Computed values

* Fm-3m YH2(111) on P6/mmm YCu5(10-10): r²SCAN+rVV10 work of separation (WoS) 1.74 J/m², minimum distance across the interface d_min 1.74 Å, contact potential across the interface -1.43 eV
* MgAl2C2(0001)/RbAgO(100) interface: r²SCAN+rVV10 work of separation (WoS) 0.63 J/m², minimum distance across the interface d_min 1.80 Å, interface dipole potential step ΔV 2.17 eV
* TaSe3(001)/Mo3Al2C(110) interface: r²SCAN+rVV10 work of separation (WoS) 1.88 J/m², minimum distance across the interface d_min 2.43 Å, contact potential across the interface 1.47 eV
* P-6m2 ZrTe(11-20) on R-3m AgInO2(11-20): r²SCAN+rVV10 (remark: this method failed a lab check: work of separation) work of separation (WoS) 2.36 J/m²
* SrY2O4(001)/Rb2TeCl6(100) interface: r²SCAN+rVV10 work of separation (WoS) 0.41 J/m², minimum distance across the interface d_min 2.81 Å, interface dipole potential step ΔV 1.32 eV
* Na2S(111)/NaLuS2(10-14) interface, fit 2: r²SCAN+rVV10 work of separation (WoS) 0.463 J/m², minimum distance across the interface d_min 2.66 Å, interface dipole potential step ΔV -1.51 eV
* LaScO3(001)–AgMg(110) interface: r²SCAN+rVV10 (remark: this method failed a lab check: a work of adhesion's change between two substrates) interfacial cleavage energy 1.37 J/m², work of adhesion (limited to the metal's work of cohesion) 1.37 J/m², Young contact angle θ_Y 75 deg
* monoclinic MoO2(10-1)/Ta3S2(010) interface: r²SCAN+rVV10 work of separation (WoS) 0.29 J/m², minimum distance across the interface d_min 2.88 Å, contact potential across the interface -0.13 eV